Calculations on Y3Pd4P4 [Immm] with r2SCAN yield a unscreened plasma energy of free electrons of 3.00 eV, a least unscreened plasma energy over polarisations of 2.32 eV, a lowest plasmon of 16.75 eV, a sunlight absorbed by an opaque piece of 55 %, a daylight through a 10 nm film of 32 % and a width of hyperbolic range of 0.00 eV.
With r2SCAN, we obtain for 6H-Ba₃InIr₂O₉ a states at Fermi level with spin-orbit coupling of 0.27 per eV per atom.
With r2SCAN, we obtain for CaO₂ [I4/mmm, #139] a nearest neighbours (O–O) of 1.49 Å and a nearest neighbours (Ca–O) of 2.43 Å.
Calculations on RhZn₃Ga [P2₁3, #198] with r2SCAN yield a field gradient Vzz (Rh) of 0.18 ×10²¹ V/m², a field gradient's asymmetry (Rh) of 0.00, a field gradient Vzz (Zn) of 4.68 ×10²¹ V/m², a field gradient's asymmetry (Zn) of 0.83, a quadrupole coupling size (Zn) of 13.8 MHz and a highest NQR line (Zn) of 3.75 MHz.
Calculations on Sr14Sn3P12 [R3] with r2SCAN+rVV10 yield a distance to the next valence band of 0.08 eV.
With HSE06 + SOC, we obtain for the In₀.₂₅Ga₀.₇₅As₀.₁₂₅P₀.₈₇₅–Al₀.₈₁₂₅Ga₀.₁₈₇₅As₀.₁₂₅P₀.₈₇₅ heterointerface, coherently strained to (001)-oriented GaP an electron barrier from the first layer into the second of -0.412 eV, a hole barrier from the first layer into the second of 0.589 eV, a computed first layer's gap of 1.91 eV and a computed second layer's gap of 2.09 eV.
Calculations on Ca₂AgO₆I [R3, #146] (uniaxial ε_[1-100] = +4.5%, ε⊥ = 0) with GW (G₀W₀@HSE06) yield a computed band gap of 3.9 eV.
Calculations on CaY2O4 [Cmcm] with r2SCAN yield a bulk over shear modulus of 2.47, a longitudinal sound speed of 6.49 km/s, a transverse sound speed of 3.33 km/s, a mean sound speed of 3.73 km/s, a Debye temperature of 459 K and a minimum lattice thermal conductivity of 1.3 W/(m K).
With r2SCAN+D3(BJ), we obtain for YHBr₂ [P6₃/mmc, #194] a lowest optical phonon at the zone centre (negative if imaginary) of 18.44 cm⁻¹.
With r2SCAN+rVV10, we obtain for amorphous C58H28Si14 at 1.901 g/cm³ (remark: a learned potential made the glass) a Cahill-Pohl minimum thermal conductivity at 300 K of 1.6 W/(m K), a Cahill-Pohl minimum thermal conductivity at high temperature of 2.3 W/(m K), a longitudinal speed of sound of 8.87 km/s and a transverse speed of sound of 5.12 km/s.
With r2SCAN, we obtain for Ba₂Zn₄Ga₃Sn [P-4m2, #115] a states at the Fermi level of 0.41 per eV per atom.
Calculations on YIrO₄(100) surface [P2₁/c, #14] with HSE06, as a correction to r2SCAN+rVV10 yield a surface ionisation energy by HSE06 of 5.20 eV and a surface electron affinity by HSE06 at the most stable face of 4.03 eV.